| Formula | Symmetry | System | Method | Remark | Result |
|---|---|---|---|---|---|
| corundum-type Mg4Ta2O9 | - | r²SCAN-relaxed geometry | PBEsol with ACBN0's U's | - | computed band gap 6.14 eV |
| rock-salt RuH | - | - | DFT (r2SCAN) | - | electrons per atom (filled shells, Ru 4d) 7.3; band centre from the Fermi level (filled shells, Ru 4d) -3.19 eV; electrons per atom (filled shells, H 1s) 1.0; band centre from the Fermi level (filled shells, H 1s) -8.54 eV |
| a-Si0.52B0.37Mg0.11O1.3N0.27 | - | - | r²SCAN with HSE06's shift | a learned potential made the glass | computed Tauc gap 6.037 eV; refractive index at 633 nm 1.570 |
| orthorhombic YSc2Ru | Cmcm, no. 63 | - | DFT (r2SCAN) | - | mean Bader charge (Y) 1.18 e; mean Bader charge (Sc) 0.96 e; mean Bader charge (Ru) -3.11 e |
| tetragonal Au6TaNbS8 | P-4m2, no. 115 | - | r²SCAN-L | - | hole mass (harmonic mean over directions) 0.573 m_e |
| tetragonal InPS4 | I-4, no. 82 | - | hybrid DFT (HSE06) | - | formation energy -0.46 eV/atom |
| rhombohedral AgAuC2O6 | R-3, no. 148 | 1/1 superlattice | DFT (r2SCAN) | - | formation energy -0.80 eV/atom |
| tetragonal K2ZnP2O7 | P4_2/mnm, no. 136 | - | DFT (r2SCAN) | - | energy above hull 0.0 meV/atom; cohesive energy 4.87 eV/atom; density 3.02 g/cm³ |
| Cu2TiS3 | C2/m | holes | r²SCAN with spin–orbit coupling | The undoped crystal's own electrons and holes change the coefficient by 10 μV/K or more up to 10¹⁹ per cm³ at 600 K and up to 10²⁰ at 900 K, and the second set's often at heavier doping and lower temperature too. Those values hang on the gap, and on giving electrons and holes the same relaxation time. r2SCAN usually makes a gap too narrow | Seebeck coefficient at 600 K (doping 1e+18 per cm³) 68 μV/K; Seebeck coefficient at 600 K (doping 1e+19 per cm³) 319 μV/K; Seebeck coefficient at 600 K (doping 1e+20 per cm³) 312 μV/K; Seebeck coefficient at 600 K (doping 1e+21 per cm³) 144 μV/K |
| La2Pt3CuZn4 | P-4m2 | - | DFT (r2SCAN) | - | interband ε2 (3 eV) 11; interband ε2 (5 eV) 5.3 |
| Hf2TaMoS4Se4 | C2/m | - | r²SCAN+D3(BJ) | not the ground state | mean distance from the Mo site to its 6 nearest neighbours 2.545 Å |
| monoclinic Mo2S3Se | Pm, no. 6 | - | PBEsol+DMFT | - | largest lasting moment of a d shell in the paramagnet 0.080 μB; largest instantaneous moment of a d shell 1.722 μB; mass enhancement of the quasiparticles 1.061 |
| orthorhombic Rb2Pt3S4 | Fmmm, no. 69 | native platinum interstitial (Pt_i) | r²SCAN+rVV10 with HSE06 band edges | - | zero phonon line (electron capture at charge +1) 1.76 eV; relaxation energy (electron capture at charge +1) 0.24 eV; mean phonon energy (electron capture at charge +1) 20 meV; lower bound on the Huang Rhys factor (electron capture at charge +1) 12.0; classical barrier to nonradiative capture (electron capture at charge +1) 2.39 eV; emission peak if radiative (electron capture at charge +1) 1.52 eV |
| monoclinic Sr2HoMoO6 | P2_1/c, no. 14 | - | r²SCAN+U and HSE06 | - | strongest infrared line 516 cm-1; strongest infrared line's intensity 1658 km/mol; total infrared intensity 12138 km/mol; highest polar longitudinal frequency 731 cm-1 |
| ScNb3(PO4)6 | R3 | electrons | r²SCAN with spin–orbit coupling | The electrons are so heavy that they may hop rather than move in bands, which the calculation assumes | Seebeck coefficient at 600 K (doping 1e+18 per cm³) -774 μV/K; Seebeck coefficient at 600 K (doping 1e+19 per cm³) -576 μV/K; Seebeck coefficient at 600 K (doping 1e+20 per cm³) -377 μV/K; Seebeck coefficient at 600 K (doping 1e+21 per cm³) -175 μV/K |
| tetragonal Na2BaNpF8 | I-4m2, no. 119 | - | r²SCAN shifted to the HSE06 gap | - | refractive index at 589 nm (across c) 1.49; refractive index at 589 nm (along c) 1.50 |